Simulation summary

At the r2SCAN level, intermetallic Ca2PdAu (P4/mmm) shows a worst-axis resistivity scaling figure of merit ρ_0 × λ of 16.0 ×10⁻¹⁶ Ω m².
According to r2SCAN+U, EuPuF6 (R-3m) has a DOS(E_F) of 1.02 per eV per atom.
At the r2SCAN level, BeCrCm3S7 (P63) shows a M_tot of 0.00 μB per formula unit.
According to HSE06, the Mg_Hf-H_i complex in ordered Hf0.5Zr0.5O2 (Pc) (ordered alloy) (remark: the host may rearrange around Mg_Hf(0)) has a binding energy (> 0 is attractive) for neutral defects of 4.84 eV.
At the PBEsol+DMFT level, intermetallic PrPd2In (Fm-3m) (lattice fixed to that of PrAg2In) (remark: 4f levels left out) shows a calculated E_gap of 0.00 eV.
At the r2SCAN level, the barium copper silver arsenide BaCuAgAs2 (I-4m2) shows an atomic volume of 22.0 Å^3/atom.
At the r2SCAN level, K3B6O10Cl (R3m) shows a m* of holes parallel to the (001) plane of 43 m0 and a hole effective mass along the c axis of 31 m0.
According to r2SCAN+rVV10, the ZrW2 (110)/copper germanium sulfide (010) interface has a shortest interfacial contact distance of 2.31 angstrom and an interface dipole barrier of -0.62 eV.
According to r2SCAN, Rb6Al3H4F11 (Pmmm) has an atomic volume of 18.0 Å^3/atom.
According to r2SCAN, intermetallic Ti5TaIn2 (I4/mmm) has a logarithmic derivative of the magnetic moment with respect to volume of 3.51 and a modulus of hydrostatic compression of 114 GPa.
At the r2SCAN level, the barium palladium oxide BaPd2O4 (I4_1/a) shows a μ_Pd of 0.44 μ_B and a μ_O of 0.22 μ_B.
According to r2SCAN shifted to the HSE06 gap + spin-orbit coupling, Ca8AuBi5 (I-4) has a n_∞ of 3.88, an optical permittivity ε_opt of 15.0, a real part of the complex refractive index at 589 nm of 3.73, a birefringence in the long-wavelength limit of 0.202, a Δn(589 nm) of 0.229 and an energy at which direct absorption first reaches 1 per micrometre of 0.71 eV.
According to r2SCAN+rVV10, C16H8F6 (C2/c) has an average electron effective mass of 3.80 m0.
According to r2SCAN, SrMoO2N (P4/mmm) has a C11 of 381 GPa, a C12 of 118 GPa, a C13 of 111 GPa, a C33 of 476 GPa, a C44 of 108 GPa and a C66 of 100 GPa.
According to DD-RSH-CAM with spin-orbit coupling, Cs2WO4 (Pnma) has a calculated DD-RSH-CAM E_g(min. direct) − E_g(fundamental) of 0.02 eV.
According to r2SCAN+rVV10, the copper tantalum sulfide (110)/orthorhombic cesium lead bromide (010) interface has a work of separation (WoS) of 0.606 J/m^2 and a shortest interfacial contact distance of 2.34 angstrom.